Computed values

rhombohedral La$_3$Pt$_8$Bi (space group R3m, #160), $\mathrm{H_{i}}$ center | DFT-r2SCAN (remark: in a cell of 12 atoms) | E$_{bind}$ (single H interstitial) -0.18 eV | relaxation volume Ω$_{rel}$ of an interstitial hydrogen atom 6.0 Å³